Q: What does PBEsol give for Sn2Ge5Te7 [C2/m, No. 12]?
A: The unit cell volume is 758.7 Å³, the number of atoms in the cell is 28 and the volume per atom is 27.10 Å³.

Task: estimate the PET-OMAD-S (machine-learned potential) result for ZrPtSi [Pnma, No. 62].
Answer: unit cell volume (Z = 4) 192.6 Å³

Q: What does PET-OMAD-S (machine-learned potential) give for BaCaMg [P4/nmm, No. 129]?
A: The unit cell volume (Z = 2) is 237.0 Å³.

Q: What does r2SCAN give for Nb2Ga3Al3 [P-4m2]?
A: The unit cell volume is 124.6 Å³ and the number of formula units Z is 1.

Task: estimate the PBEsol result for RbSmTe2 [R-3m].
Answer: unit cell volume (hexagonal axes) 445.3 Å³ and number of formula units Z 3

Task: estimate the r2SCAN result for Zr2Pt2Au [P4/mbm].
Answer: unit cell volume 188.3 Å³ and number of formula units Z 2

Q: What does r2SCAN give for PrPdSb [P63/mmc, No. 194]?
A: The unit cell volume (Z = 2) is 149.2 Å³.

Task: estimate the r2SCAN result for CsSrTaO4 [Pnma, No. 62].
Answer: unit cell volume 583.0 Å³ and number of atoms in the cell 28